r2SCAN, with faces that PET-OMat relaxed and DFT didn't run on NpOCl (P4/nmm), face: (0 0 1) finished: formation energy of a 5 nm nanoparticle (slabs relaxed with an MLIP only) = -3.119 eV/atom